[DFT-LDA] zinc-blende mercuric telluride: cell volume V = 265.9 Å³, number of atoms in the cell = 8, volume per atom = 33.23 Å³
[HSE06 hybrid DFT] CrCaH6 [R-3, No. 148]: cell volume V (hexagonal axes, 24 atoms) = 207.0 Å³
[DFT (PBEsol)] copper(II) selenite [P2_1/m, No. 11]: cell volume V (20 atoms) = 224.4 Å³, volume per atom = 11.22 Å³
[r2SCAN meta-GGA] Mn7Al12 [P-1]: cell volume V (Z = 1) = 276.1 Å³